Simulation summary

BiFeSe (Pbca, no. 61); r²SCAN; Fe spin moment magnitude (with SOC) 2.97 Bohr magnetons
Rb2Mn2USe6 (C2/m, no. 12); r²SCAN+rVV10; Mn spin moment magnitude (with SOC) 4.15 Bohr magnetons; U spin moment magnitude (with SOC) 1.33 Bohr magnetons; net spin moment μ_S from a spin-orbit calculation 9.92 μB per formula unit
Fe4Ta2O9 (Cc, no. 9); r²SCAN+U; Fe spin moment magnitude (with SOC) 3.40 Bohr magnetons
NaTlPuCl6 (P-31c); r²SCAN+U; Pu spin moment magnitude (with SOC) 3.69 Bohr magnetons; net spin moment μ_S from a spin-orbit calculation 3.86 μB per formula unit